Simulation summary

Compound, Space group, Theory, Result
BaF6Ir, "R-3, rhombohedral", r2SCAN shifted to the HSE06 gap, refractive index at long wavelengths 1.61; electronic permittivity 2.59; refractive index at 589 nm 1.76; birefringence at long wavelengths 0.019; birefringence at 589 nm 0.100; onset of direct absorption at 1 per μm 2.19 eV
CsFeO8S2, "P-3, trigonal", r2SCAN+U shifted to the HSE06 gap, refractive index at long wavelengths 1.68; electronic permittivity 2.81; refractive index at 589 nm 1.72; birefringence at long wavelengths 0.001; birefringence at 589 nm 0.003; Abbe number 21